Computed values

Calculations on orthorhombic PtRb2As2 (Cmcm, orthorhombic) with r2SCAN+rVV10 yield a field gradient Vzz (As) of 14.0 ×10²¹ V/m², a field gradient's asymmetry (As) of 0.16, a quadrupole coupling size (As) of 105 MHz and a highest NQR line (As) of 52.9 MHz.
Calculations on electrons in NaMgH3 (Pnma) with r2SCAN + spin-orbit coupling yield a Seebeck coefficient at 600 K (doping 1e+18 per cm³) of -570 μV/K, a Seebeck coefficient at 600 K (doping 1e+19 per cm³) of -375 μV/K, a Seebeck coefficient at 600 K (doping 1e+20 per cm³) of -202 μV/K and a Seebeck coefficient at 600 K (doping 1e+21 per cm³) of -110 μV/K.
Calculations on Li3Mg2NbO6 (Fddd) with r2SCAN meta-GGA yield a quadrupole coupling size (Nb) of 8.85 MHz and a highest NQR line (Nb) of 1.42 MHz.
Calculations on monoclinic RuGa2Sr6O12 (C2/m, monoclinic) with r2SCAN meta-GGA yield an elastic constant (C11) of 206 GPa, an elastic constant (C12) of 60.5 GPa, an elastic constant (C13) of 88.7 GPa, an elastic constant (C22) of 207 GPa, an elastic constant (C23) of 88.4 GPa and an elastic constant (C33) of 234 GPa.
Calculations on rhombohedral GdSc3B4O12 (R32, rhombohedral) with r2SCAN meta-GGA yield an effective density of valence states at 300 K of 8.8e+19 per cm³, a distance to the next valence band of its spin of 0.18 eV and a distance to the valence top of the other spin of 0.01 eV.
Calculations on La5AsS4 (I4/mmm) (pair: As S) with PET-MAD, in a cluster expansion on structures that the potential relaxed and DFT didn't yield a share of antisites at 1000 K by a learned potential's cluster expansion of 80 % and an ordering energy by a learned potential's cluster expansion of -7 meV per atom.
Calculations on hexagonal SnPbLi2O4 (P-6m2, hexagonal) with DFT-LDA yield a density of states within about 0.2 eV of the Fermi level of 0.145 states/eV per atom.
With DFT (PBEsol), we obtain for tetragonal Zn3InMgCa (I4/mmm, tetragonal) (remark: doubtful) a density of states within about 0.4 eV of the Fermi level of 0.311 states/eV per atom.
With PET-OMAD-S (machine-learned potential), we obtain for tetragonal VTa2 (I4/mmm, tetragonal) an energy of formation of 0.01 eV per atom.
With r2SCAN+rVV10, we obtain for triclinic C16H15NO3 (P-1, triclinic) an energy above hull of 226 meV/atom, a cohesive energy of 5.05 eV/atom and a density of 1.38 g/cm³.
Calculations on tetragonal Sn2Nb5Ti (P-4m2, tetragonal) with r2SCAN meta-GGA yield a largest spin moment within a sphere of 0.37 μB.
With SevenNet-l3i5 (machine-learned potential), we obtain for tetragonal Co5Rh (P4/mmm, tetragonal) a lowest optical phonon at the zone centre (negative if imaginary) of 96.02 cm⁻¹.